Calculated properties

formula; symmetry; theory; result
Mg2NiIrAs2; Ibam; r2SCAN; unit cell volume (Z = 4) 390.7 Å³
tetragonal Ru₂Ge₃; -; r2SCAN+D4; "unit-cell volume 302.8 Å³; number of atoms in the cell 20; volume per atom 15.14 Å³"
MoAlScO₆; P312; r2SCAN+U; "cell volume V 96.21 Å³; number of atoms in the cell 9"
CaSn3Ta4O14; R-3m; PBEsol; "conventional cell volume (hexagonal axes) 883.3 Å³; number of atoms in the cell 66"
Zr₃InN₅; P6₃/mmc; r2SCAN; "volume of the unit cell 223.9 Å³; number of formula units Z 2"
In2Al5P4As3; R3m; GFN1-xTB (tight binding); "volume of the unit cell (hexagonal axes) 958.6 Å³; number of atoms in the cell 42"
GaCuTeS; I2₁2₁2₁; r2SCAN+rVV10; volume of the conventional unit cell (16 atoms) 359.2 Å³
AuAgI₄; P2/c; PBE; "cell volume V (12 atoms) 522.7 Å³; volume per atom 43.56 Å³"